compound, symmetry, method, plasma frequency ω_p [eV], r.m.s. Fermi speed [×10⁵ m/s], electrical resistivity times electron MFP [×10⁻¹⁶ Ω m²], lowest free-carrier plasma energy [eV], "ω_p,max [eV]", resistivity–mean free path product along the best axis [×10⁻¹⁶ Ω m²]
Nb2PdGa3, P63/mmc, r2SCAN, 2.92, 4.26, 26.0, 2.46, 3.68, 17.1